Simulation summary

| crystal | symmetry | functional | result |
|---|---|---|---|
| K2RbTeH | P4/mmm, No. 123 | PBEsol | cell volume (Z = 1) 155.6 Å³ |
| Mg5CdAs | P4/mmm | r2SCAN+rVV10 | cell volume 151.9 Å³; number of atoms in the cell 7 |
| GaIn2Au | R3m, No. 160 | HSE06 | cell volume (hexagonal axes) 283.5 Å³; number of formula units Z 3 |
| Al3GaP4 | Cm, No. 8 | PBEsol | cell volume 325.7 Å³; number of formula units Z 2 |
| NbAlO3 | P-1, No. 2 | r2SCAN | cell volume (Z = 6) 324.3 Å³ |
| CdMgBa4 | P4/mmm, No. 123 | SCAN+rVV10 | cell volume 284.2 Å³; number of atoms in the cell 6 |
| Ti2CaBaO6 | Amm2, No. 38 | r2SCAN | cell volume 254.4 Å³; number of atoms in the cell 20; volume per atom 12.72 Å³ |
| Al3FeNa4O8 | P1, No. 1 | r2SCAN | cell volume (Z = 1) 201.6 Å³ |